DFT results

Within DD-r²SCANH, BaS (Pm-3m) (at 3 GPa) is found to have a computed lowest direct band-gap energy E$_{dir}$ of 2.744 eV. Experimentally, BaS (phase not stated) at ambient pressure has a smallest direct gap of 3.94 eV (2 K, at X).

Within DD-RSH-CAM, F14 N2 Pd1 (I4/m) (+4.5% biaxial strain in the (001) plane) is found to have a computed lowest direct band-gap energy E$_{dir}$ of 9.671 eV.

Within r²SCAN, thortveitite-type In2Ge2O7 (C2/m) is found to have a computed lowest direct band-gap energy E$_{dir}$ of 2.746 eV. Experiment gives it a band gap of 4.43 eV.

Ag2ZnSiSSe3 (Cm) (-2.4% biaxial strain in the (100) plane, other dimensions held) was studied in HSE, where its computed lowest direct band-gap energy E$_{dir}$ equals 1.820 eV, its E$_{strain}$ equals 11.71 meV per atom and its average of the two in-plane principal stresses (tension taken as positive) equals -3.455 GPa.